DFT results

K₂CrSe₂ in Cmc2₁, #36 was studied in DFT (PBE), where its total magnetic moment equals 0.00 μB/formula unit.
Within r2SCAN meta-GGA, ZrCrGa₅ in P4/mmm, #123 is found to have a total magnetic moment of 0.00 μB/formula unit.